When TiTe₅ [Cmcm, #63] is calculated with r2SCAN, the ωp,a is 2.75 eV, the unscreened plasma frequency along b is 0.34 eV, the plasma energy along the c direction is 2.88 eV and the in-plane ⟨ωp⟩ (r2SCAN) is 2.82 eV.

We ran r2SCAN shifted to the HSE06 gap on Sr6Bi2Ga12O27 [R3] and found that its long-wavelength refractive index is 1.82, its high-frequency dielectric constant is 3.32, its 589 nm refractive index is 1.86, its optical anisotropy Δn in the long-wavelength limit is 0.012, its double refraction for 589 nm light is 0.012 and its νd is 32.

We ran HSE06+SOC on Ca2MgBiSb [Cmc21] and found that its thermoelectric power of the undoped crystal at 300 K with density-of-states scattering is 376 uV/K, its thermoelectric power of the undoped crystal at 600 K with density-of-states scattering is 144 uV/K and its thermoelectric power of the undoped crystal at 900 K with density-of-states scattering is 63 uV/K.

We ran r2SCAN+U on CsPuIrO6 [C2/m] and found that its Pu 6d contribution to N(EF) in states per eV per Pu atom is 0.012, its Pu 5f contribution to N(EF) in states per eV per Pu atom is 0.15, its Ir 5d contribution to N(EF) in states per eV per Ir atom is 0.37 and its O 2p contribution to N(EF) in states per eV per O atom is 0.085.

We ran r2SCAN+SOC on mobile holes (h⁺) in CdBr₂ [P6₃mc, #186] and found that its thermopower at 300 K for a doping level of 1e+18 cm⁻³ is 672 uV/K, its thermopower at 300 K for a doping level of 1e+19 cm⁻³ is 475 uV/K, its thermopower at 300 K for a doping level of 1e+20 cm⁻³ is 292 uV/K and its thermopower at 300 K for a doping level of 1e+21 cm⁻³ is 131 uV/K.

When scheelite-type BaWO₄ is calculated with HSE06, the calculated direct band gap is 6.39 eV and the calculated Eg (with SOC) is 6.29 eV.

We ran r2SCAN+SOC on mobile holes (h⁺) in Ca₂SiB₂O₇ [P-42₁m, #113] (remark: The holes are so heavy that they may hop rather than move in bands, which the calculation assumes) and found that its thermopower at 900 K for a doping level of 1e+18 cm⁻³ is 902 uV/K, its thermopower at 900 K for a doping level of 1e+19 cm⁻³ is 704 uV/K, its thermopower at 900 K for a doping level of 1e+20 cm⁻³ is 506 uV/K and its thermopower at 900 K for a doping level of 1e+21 cm⁻³ is 308 uV/K.

We ran r2SCAN+rVV10 with HSE06 band edges on R-3m TlSbTe2(11-20) on P42/mnm ZnF2(100) and found that its valence band offset Ev(TlSbTe₂) − Ev(ZnF₂) is 4.45 eV and its conduction band offset Ec(TlSbTe₂) − Ec(ZnF₂) is -1.59 eV.

When Mn3Ti(PO4)4 [Pm] is calculated with r2SCAN+U, the bulk modulus divided by modulus of rigidity is 1.16, the longitudinal acoustic velocity is 5.40 km s⁻¹, the transverse sound velocity is 3.42 km s⁻¹, the average elastic wave velocity vm is 3.76 km s⁻¹, the Debye temperature θD is 491 K and the κph,min is 1.3 W/(m K).

When Sc-site Ca in K₂ScRuO₆ [Fm-3m, #225] (1 in 4) is calculated with PBEsol, the N(E) within ~0.4 eV of EF is 0.374 states/eV per atom.

We ran r2SCAN on Sn-119 Moessbauer spectrometry of Au₄In₃Sn₃ [P3m1, #156] and found that its average isomer shift relative to CaSnO₃ or SnO₂ is 2.46 mm/s.

We ran r2SCAN on Ca₂MgAg₄Zn₃ [P-4m2, #115] and found that its interband imaginary permittivity ε″ at 3 eV is 2.6 and its interband imaginary permittivity ε″ at 5 eV is 3.7.

We ran Stillinger-Weber (force field) on CdHg₃Zn₃Te₇ [R3m, #160] (-1.2% biaxial strain in the (0001) plane) and found that its strain energy Es is 2.393 meV atom⁻¹ and its avg. in-plane stress (+ = tension) is -1.029 GPa.

When TlH₂PO₃Se [Cm, #8] is calculated with r2SCAN, the H–O nearest-neighbor distance is 1.01 Å, the P–O nearest-neighbor distance is 1.53 Å, the P–Se nearest-neighbor distance is 2.15 Å and the Tl–O nearest-neighbor distance is 2.91 Å.

We ran r2SCAN on KAuO₂ [Cmcm, #63] and found that its convex hull distance ΔE_hull is 12 meV atom⁻¹, its cohesive energy is 3.39 eV/atom, its volumetric mass density is 5.84 g/cm^3 and its DFT+SOC formation energy is -0.930 eV/atom. In the lab, KAuO2 (Pmmm) shows a density of 7.06 g/cm³ (X-ray powder diffraction).

We ran r2SCAN on cubic perovskite PrAlO₃ and found that its averaged LO-phonon energy ELO is 66 meV.

We ran r2SCAN+U on Cs₂Cu₃ZrF₁₂ [R-3m, #166] and found that its magnetic moment is 0.06 μ_B/atom.

We ran rVV10 on 1T-TaTe₂ [P-3m1, #164] (remark: without LO-TO splitting) and found that its highest-frequency Γ mode without LO–TO splitting is 204 cm^-1.

When TlScS₂ [R-3m, #166] is calculated with r2SCAN, the cell volume per atom is 23.3 A^3/atom.

When amorphous Se₀.₄₅Ge₀.₂₆Te₀.₂₂Ag₀.₀₇ is calculated with r2SCAN+rVV10 (remark: a learned potential made the glass), the ε∞ is 10.6 and the εs is 17.5.

We ran r2SCAN on SmAu₂Si₂ [I4/mmm, #139] and found that its ωp is 5.2 eV, its ⟨v_F²⟩^(1/2) is 0.90 ×10⁶ m/s, its N_↑(EF) + N_↓(EF) is 0.24 per eV per atom, its electron-phonon coupling strength is 0.36, its electron–phonon transport coupling constant λtr is 0.37 and its energy below which phonons contribute 50% of the transport coupling constant λtr is 10 meV.

We ran r2SCAN on ThNi [Pnma, #62] and found that its closest Ni–Ni contact distance is 2.71 Å and its Th–Ni nearest-neighbor distance is 2.88 Å.

When Mn₆NiGaN₂ [Fm-3m, #225] is calculated with r2SCAN, the incompressibility is 147 GPa.

We ran r2SCAN+rVV10 on Ba₂HgS₅ [Pnma, #62] and found that its formation energy from the elements is -1.38 eV/atom.